First-principles data

When Ba on K's site in KNaS (Pnma) is calculated with HSE06 (remark: further charges may be stable), the transition level above valence band (+1/0) is 3.54 eV and the transition level below conduction band (+1/0) is 0.07 eV.
We ran HSE06 on a Se self-interstitial (Se$_{\mathrm{i}}$) in Cd$_3$HgSe$_4$ (No. 215) and found that its transition level above valence band (+2/+1) is 0.32 eV, its transition level below conduction band (+2/+1) is 0.75 eV, its transition level above valence band (+1/0) is 0.36 eV and its transition level below conduction band (+1/0) is 0.71 eV.
We ran r²SCAN with HSE06 band edges on Mg on Nd's site in RbNdMo2O8 (Pbcn) (remark: 4f levels left out) and found that its transition level above valence band (0/-1) is 1.57 eV and its transition level below conduction band (0/-1) is 3.56 eV.
When a missing Sr atom (VSr) in ThSrBr$_6$ (No. 51) is calculated with r²SCAN+rVV10 with HSE06 band edges, the transition level above valence band (-1/-2) is 1.38 eV and the transition level below conduction band (-1/-2) is 2.43 eV.
We ran r²SCAN with HSE06 band edges on a substitutional Dy impurity at the Sc site (DySc) in WScN$_3$ (No. 11) (remark: 4f levels left out) and found that its transition level above valence band (+1/0) is 0.04 eV and its transition level below conduction band (+1/0) is 2.55 eV.
When an interstitial H atom (H$_{\mathrm{i}}$) in Nb$_3$Bi$_7$O$_{18}$ (No. 1) is calculated with HSE06 (remark: further charges may be stable), the transition level above valence band (+1/-1) is 2.89 eV and the transition level below conduction band (+1/-1) is 0.37 eV.
We ran r²SCAN with HSE06 band edges on Mg vacancy in MgCd2S3 (Imm2) (remark: further charges may be stable) and found that its transition level above valence band (+4/+2) is 0.10 eV, its transition level below conduction band (+4/+2) is 2.67 eV, its transition level above valence band (-1/-2) is 1.59 eV and its transition level below conduction band (-1/-2) is 1.19 eV.
We ran r²SCAN+rVV10 with HSE06 band edges on interstitial Pb in rock-salt PbSe (Fm-3m) (remark: further charges may be stable) and found that its transition level above valence band (+2/0) is 0.69 eV and its transition level below conduction band (+2/0) is 0.03 eV.
We ran r²SCAN with HSE06 band edges on a substitutional F impurity at the S site (FS) in HgMg$_2$S$_3$ (No. 43) (Wyckoff site 16b, x = 0.01, y = 0.08, z = 0.88) and found that its transition level above valence band (+1/-1) is 1.96 eV and its transition level below conduction band (+1/-1) is 0.79 eV.
When interstitial H in LiSi2N3 (Cmc21) is calculated with DD-RSH-CAM, the transition level above valence band (+1/-1) is 4.63 eV and the transition level below conduction band (+1/-1) is 3.03 eV.
We ran r²SCAN+rVV10 with HSE06 band edges on a substitutional C impurity at the Sb site (CSb) in CuAu-ordered Ga$_2$SbAs and found that its transition level above valence band (0/-1) is 0.02 eV and its transition level below conduction band (0/-1) is 0.64 eV.
We ran HSE06 on a substitutional Cr impurity at the Mg site (CrMg) in Zn$_7$MgSe$_8$ (No. 216) and found that its transition level above valence band (+1/0) is 0.57 eV, its transition level below conduction band (+1/0) is 1.92 eV, its transition level above valence band (0/-1) is 2.30 eV and its transition level below conduction band (0/-1) is 0.19 eV.
When a missing Se atom (VSe) in Ga$_2$Ag$_2$TeSe$_3$ (No. 5) (Wyckoff 4c, x = 0.25, y = 0.23, z = 0.29) is calculated with DD-RSH-CAM, the transition level above valence band (+2/0) is 0.59 eV, the transition level below conduction band (+2/0) is 1.16 eV, the transition level above valence band (0/-1) is 1.31 eV, the transition level below conduction band (0/-1) is 0.44 eV, the transition level above valence band (-1/-2) is 1.69 eV and the transition level below conduction band (-1/-2) is 0.06 eV.
We ran HSE06 on a missing O atom (VO) in Sr$_4$SbAsO (No. 107) (remark: further charges may be stable) and found that its transition level above valence band (+2/+1) is 0.14 eV, its transition level below conduction band (+2/+1) is 1.60 eV, its transition level above valence band (+1/0) is 1.47 eV and its transition level below conduction band (+1/0) is 0.27 eV.
When a missing Al atom (VAl) in aluminum(III) oxide (No. 33) (4a (0.18, 0.35, 0.2)) is calculated with r²SCAN with HSE06 band edges, the transition level above valence band (+2/+1) is 1.09 eV, the transition level below conduction band (+2/+1) is 5.91 eV, the transition level above valence band (-2/-3) is 2.74 eV and the transition level below conduction band (-2/-3) is 4.26 eV.
We ran HSE06 on a Si–Si defect pair (SiHf–SiHf) in hafnium zirconate (No. 7) (compositionally ordered alloy) (remark: some electrons of Si_Hf–Si_Hf(-2) may be the host's own) and found that its transition level above valence band (0/-2) is 4.79 eV and its transition level below conduction band (0/-2) is 0.79 eV.